{"formula": "MgBe35(CN2)36", "sg": "I-42m", "xc": "r2SCAN", "total magnetic moment [μB/formula unit]": 0.00}
{"formula": "InSiSe3", "sg": "P-31m", "xc": "HSE06+D3", "total spin moment per formula unit [μB]": 0.00}